monoclinic lithium silver bromide Li2AgBr3 in C2/m
functional: PBE
volume of the unit cell (24 atoms): 541.5 Å³

tetragonal niobium sulfide NbS2 in I4/mcm
functional: r²SCAN
cell volume V: 562.1 Å³
number of atoms in the cell: 24

tetragonal GeSiO4 in I-4m2
functional: PBE
volume of the unit cell (12 atoms): 118.9 Å³

orthorhombic Sc2PS in Pmmn
functional: PET-OMAD-S (machine-learned potential)
unit-cell volume (Z = 2): 140.8 Å³